Formula & Symmetry & Theory & Remark & Result \\
\hline
Ge2 Pb1 Se1 Te2 & I4/mmm & r²SCAN & - & cell volume per atom 27.8 Å3/atom \\
Cu1 Pd2 Si4 & R-3m & r²SCAN & - & ε″ (interband, 3 eV) 14; ε″ (interband, 5 eV) 7.6 \\
Se3 Si1 Yb4 & Pmmm & SG4 & doubtful: it includes the strain energy of another functional's geometry & energy difference ΔE with respect to the I4/mmm ordered configuration -20.55 meV per atom \\
Li4 S8 Sb1 Y3 & R-3m & HSE & - & calculated Eg (with SOC) 2.29 eV \\